- CoSiTi (space group P6_3mc, No. 186): PET-OMat-S (machine-learned potential) lowest zone-centre optic mode frequency (negative when imaginary) 146.8 1/cm